Calculated properties

monoclinic HB3O5 (space group P21, monoclinic) | QSGW | smallest direct gap from quasiparticle self-consistent GW 12.48 eV